Simulation summary

AgCu2NbSe4 (silver copper niobium selenide) (P-42m, No. 111), Sr substitutional on Ag (Sr(Ag)) / r2SCAN+rVV10 with HSE06 band edges / emission width at 300 K (hole capture at charge 0) 0.19 eV
magnesium boronitride (P4/mmm, No. 123), +3% biaxial (001) strain at constant perpendicular cell length / r²SCAN (remark: without LO-TO splitting) / top optical phonon 1745 cm-1
Ca-Ag-Al compound Ca3Ag4Al7 (C2/m, No. 12) / r²SCAN / volume 20.0 Å³/atom
Ba2AuGaN (barium gold gallium nitride) (P2_1/m, No. 11) / HSE06 / theoretical band gap 0.00 eV
IrGaO4 (I41md) / GGA-PBEsol / bulk modulus 240 GPa
Ti-Hf-Nb-In compound Ti6HfNb2In3 (Cmmm, No. 65) / r²SCAN / lowest optical phonon at the zone centre (negative if imaginary) 34.58 cm⁻¹
chalcopyrite-type CuPN2, conduction electrons / PBEsol on HSE06 bands + SOC / drift mobility at 300 K (a) 740 cm²/(V s) / drift mobility at 300 K (c) 620 cm²/(V s)
CsBiSnS3 (cesium bismuth tin sulfide) (P2_1/m, No. 11) / r2SCAN+rVV10 / energy of formation -0.78 eV/atom
P-3m1 Pr2O2S(0001) on P63/mmc MoTe2(0001) / r2SCAN+rVV10 / work of separation 0.376 J/m² / shortest distance across 3.16 Å / interface dipole -0.0918 eV
K2LiCuCl6 (potassium lithium copper chloride) (P2_1/c, No. 14) / r2SCAN+rVV10 / hole mass (at 10° from the normal to the bc plane) 1.7 m_e / hole mass (along b) 4.2 m_e / hole mass (at 10° from c) 6.1 m_e
ordered YSb0.2P0.8 (Immm, No. 71) / LDA / density of states within about 0.2 eV of the Fermi level 0.133 states/eV per atom
SnHPO4 (P21/c) / r2SCAN+rVV10 and r2SCAN / strongest Raman line 2765 cm-1 / strongest Raman line percent of area 15 / strongest Raman line efficiency 91 ×10⁻⁹ per cm per sr / total Raman efficiency 600 ×10⁻⁹ per cm per sr / mean electronic permittivity 3.38
Ca-Ir-In compound CaIrIn4 (Pmma, No. 51), (211) slab, outermost layer IrIn, subsurface Ca / r²SCAN / surface energy 0.88 J/m2
MgNa2P2O7 (R32, No. 155) / r²SCAN / energy of formation -2.51 eV/atom
MgCd2ZnSSe3 (Pm) / r²SCAN (remark: without LO-TO splitting) / top optical phonon 306 cm-1
Li2AuSn (F-43m), (110) surface / r²SCAN / surface energy 0.75 J/m2
Ca2LaCu4Ga2 (C2/m) / r²SCAN / electrons per atom (filled shells, Ga 4s) 1.4 / band centre from the Fermi level (filled shells, Ga 4s) -6.49 eV / electrons per atom (filled shells, Ga 4p) 3.1 / band centre from the Fermi level (filled shells, Ga 4p) -2.28 eV
NaSb (sodium antimonide) (P2_1/c, No. 14) / r2SCAN+rVV10 shifted to the HSE06 gap / refractive index at long wavelengths 3.33 / electronic permittivity 11.1 / refractive index at 589 nm 3.94 / birefringence at long wavelengths 0.208 / birefringence at 589 nm 0.145 / onset of direct absorption at 1 per μm 1.14 eV
LiDyP4O12 (C2/c) / r²SCAN / electrons per atom (filled shells, Dy 5d) 1.1 / band centre from the valence band top (filled shells, Dy 5d) -3.27 eV / electrons per atom (filled shells, P 3p) 1.1 / band centre from the valence band top (filled shells, P 3p) -5.43 eV / electrons per atom (filled shells, O 2p) 5.0 / band centre from the valence band top (filled shells, O 2p) -2.57 eV
ZnBe3O4 (zinc beryllium oxide) (I-42m, No. 121) / Boltzmann equation in r2SCAN / share of the lattice thermal conductivity that is tunnelling between modes at 300 K by the Boltzmann equation in r2SCAN 1.00 % / ratio of the best direction's lattice thermal conductivity to the worst's at 300 K by the Boltzmann equation in r2SCAN 1.05 / lattice thermal conductivity in its worst direction at 300 K by the Boltzmann equation in r2SCAN 39.14 W/(m K) / mean width of the phonons, as a share of their frequency, at 300 K by the Boltzmann equation in r2SCAN 0.60 % / mean lattice thermal conductivity in r2SCAN at 300 K 39.8 W/(m K)
Ta-Zn-Al compound TaZn2Al (P4/mmm, No. 123) / r²SCAN (remark: metallic, and in good metals electrons carry most of the heat) / bulk over shear modulus 1.53 / longitudinal sound speed 5.36 km/s / transverse sound speed 3.17 km/s / mean sound speed 3.51 km/s / Debye temperature 425 K / minimum lattice thermal conductivity 1.1 W/(m K)
Y2BaSi3O10 (P2_1/m, No. 11) / r²SCAN / electron Frohlich coupling 2.65 / electron polaron binding 153 meV / electron polaron mass 0.81 m_e / mean longitudinal polar phonon 56 meV
Zr-Au-In compound Zr5AuIn2 (P4/mmm, No. 123), (110) slab / GGA-PBEsol / surface energy 1.63 J/m2
HfLa2N2Se2 (I4/mmm, No. 139), holes / r2SCAN + SOC (remark: The undoped crystal's own electrons and holes change the coefficient by 10 μV/K or more up to 10¹⁸ per cm³ at 900 K, and the second set's often at heavier doping and lower temperature too. Those values hang on the gap, and on giving electrons and holes the same relaxation time. r2SCAN usually makes a gap too narrow. HSE06 gives these bands a gap of 1.59 eV) / highest power factor over relaxation time (300 K) 3.6 ×10¹⁰ W/(m K² s) / highest power factor over relaxation time (600 K) 12 ×10¹⁰ W/(m K² s) / highest power factor over relaxation time (900 K) 23 ×10¹⁰ W/(m K² s)
Cs2SiS3 (C2/m, No. 12), holes / r2SCAN + SOC (remark: The holes are so heavy that they may hop rather than move in bands, which the calculation assumes) / Seebeck coefficient at 600 K (doping 1e+18 per cm³) 774 μV/K / Seebeck coefficient at 600 K (doping 1e+19 per cm³) 576 μV/K / Seebeck coefficient at 600 K (doping 1e+20 per cm³) 377 μV/K / Seebeck coefficient at 600 K (doping 1e+21 per cm³) 178 μV/K
α-silver antimony disulfide (C2/c, No. 15) / r²SCAN / elastic constant (C11) 52.5 GPa / elastic constant (C12) 21.8 GPa / elastic constant (C13) 24.3 GPa / elastic constant (C22) 25.1 GPa / elastic constant (C23) 18.1 GPa / elastic constant (C33) 48.1 GPa
NaV2O5 (sodium vanadium oxide) (Pmn2_1, No. 31) / r2SCAN+U / gap slope with pressure -21.9 meV/GPa / theoretical gap slope with log volume 0.81 eV / theoretical least direct gap slope with log volume 1.04 eV / log moment slope with log volume -0.26 / hydrostatic bulk modulus 37.0 GPa
MnFe3Si4 (R3) / r²SCAN / density 6.25 g/cm³ / energy above competing phases 24 meV/atom / cohesive energy 4.77 eV/atom / states at Fermi level 0.53 per eV per atom
AcAl2CrO6 (actinium aluminum chromium oxide) (C2/c, No. 15) / r2SCAN+U / volume 12.2 Å³/atom
Mg-Y-Pd compound MgYPd2 (P4/mmm, No. 123), (110) slab, thickness t = 7.1 Å / HSE06 / work function 3.55 eV
Fe-Co-Pt compound FeCoPt (P6_3/mmc, No. 194) / r²SCAN / field gradient Vzz (Fe) 5.53 ×10²¹ V/m² / field gradient's asymmetry (Fe) 0.00 / field gradient Vzz (Co) 9.05 ×10²¹ V/m² / field gradient's asymmetry (Co) 0.00 / quadrupole coupling size (Co) 91.9 MHz / highest NQR line (Co) 19.7 MHz
RbTlPuCl6 (P-31c) / r2SCAN+rVV10 / hole mass (in the ab plane) 7.2 m_e / hole mass (along c) 8.2 m_e